Compound; Space group; Method; net spin moment [μB per atom]
BaMnBiF; P4/nmm, No. 129; r2SCAN+rVV10; 0.00